Crystal & Symmetry & Functional & Result \\
\hline
Ga$_{3}$K$_{2}$ & I4/mmm, No. 139 & r2SCAN & density 3.49 g cm⁻³; formation energy with respect to competing phases -22 meV/atom; atomisation energy per atom 2.27 eV atom⁻¹ \\
GaAl2 & I4/mmm & r2SCAN & V/N 16 A^3/atom \\